1. HgTeO3 (P-1): r2SCAN electron occupation of the 2p subshell per oxygen atom 5.0, normalized first moment of the occupied O 2p projected density of states about the VBM -2.57 eV
2. Ba3GdRu2O9 (P63/mmc): r2SCAN electron occupation of the 4d subshell per ruthenium atom 5.7, normalized first moment of the occupied Ru 4d projected density of states about the VBM -4.33 eV, electron occupation of the 2p subshell per oxygen atom 5.0, normalized first moment of the occupied O 2p projected density of states about the VBM -3.34 eV
3. Rb2CrBr6 (No. 225): r²SCAN+U+rVV10 electron occupation of the 4p subshell per rubidium atom 6.0, occupied Rb 4p band centre relative to E_F -9.13 eV, electron occupation of the 3d subshell per chromium atom 4.6, occupied Cr 3d band centre relative to E_F -1.82 eV, electron occupation of the 4p subshell per bromine atom 5.4, occupied Br 4p band centre relative to E_F -1.41 eV
4. NaHP2O6 (No. 15): r2SCAN electron occupation of the 1s subshell per hydrogen atom 0.4, normalized first moment of the occupied H 1s projected density of states about the VBM -7.80 eV, electron occupation of the 3p subshell per phosphorus atom 1.2, normalized first moment of the occupied P 3p projected density of states about the VBM -5.47 eV, electron occupation of the 2p subshell per oxygen atom 5.0, normalized first moment of the occupied O 2p projected density of states about the VBM -2.70 eV
5. Co2Rh3 (No. 12): r2SCAN electron occupation of the 3d subshell per cobalt atom 7.6, occupied Co 3d band centre relative to E_F -2.94 eV, electron occupation of the 4d subshell per rhodium atom 8.3, occupied Rh 4d band centre relative to E_F -2.93 eV
6. CoCl3F4 (No. 2): r²SCAN+U+rVV10 electron occupation of the 3d subshell per cobalt atom 6.6, occupied Co 3d band centre relative to E_F -4.49 eV, electron occupation of the 3p subshell per chlorine atom 4.6, occupied Cl 3p band centre relative to E_F -2.90 eV, electron occupation of the 2p subshell per fluorine atom 5.6, occupied F 2p band centre relative to E_F -2.35 eV
7. Au2(Se6)(AsF6)2 (No. 2): r²SCAN+rVV10 electron occupation of the 5d subshell per gold atom 9.6, normalized first moment of the occupied Au 5d projected density of states about the VBM -2.56 eV, electron occupation of the 4s subshell per arsenic atom 0.6, normalized first moment of the occupied As 4s projected density of states about the VBM -11.22 eV, electron occupation of the 4p subshell per arsenic atom 0.9, normalized first moment of the occupied As 4p projected density of states about the VBM -7.46 eV
8. YbV4O8 (No. 14): r²SCAN+U electron occupation of the 2p subshell per oxygen atom 5.0, occupied O 2p band centre relative to E_F -4.61 eV
9. Mg2RhPt3Si4 (No. 115): r2SCAN electron occupation of the 4d subshell per rhodium atom 8.5, occupied Rh 4d band centre relative to E_F -3.59 eV, electron occupation of the 5d subshell per platinum atom 9.0, occupied Pt 5d band centre relative to E_F -4.98 eV, electron occupation of the 3p subshell per silicon atom 3.0, occupied Si 3p band centre relative to E_F -4.74 eV
10. Gd7O12 (No. 148): r2SCAN electron occupation of the 5d subshell per gadolinium atom 1.2, occupied Gd 5d band centre relative to E_F -2.53 eV, electron occupation of the 4f subshell per gadolinium atom 7.0, occupied Gd 4f band centre relative to E_F -2.41 eV, electron occupation of the 2p subshell per oxygen atom 4.8, occupied O 2p band centre relative to E_F -1.95 eV
11. Na2Pb3CeSe6 (C2/m): r²SCAN+rVV10 electron occupation of the 4p subshell per selenium atom 4.7, normalized first moment of the occupied Se 4p projected density of states about the VBM -1.90 eV
12. LaMnInSe3 (No. 62): r²SCAN+rVV10 electron occupation of the 5d subshell per lanthanum atom 1.8, electron occupation of the 4f subshell per lanthanum atom 0.2, normalized first moment of the occupied La 4f projected density of states about the VBM -1.68 eV, electron occupation of the 3d subshell per manganese atom 5.3, normalized first moment of the occupied Mn 3d projected density of states about the VBM -3.03 eV, electron occupation of the 5s subshell per indium atom 1.9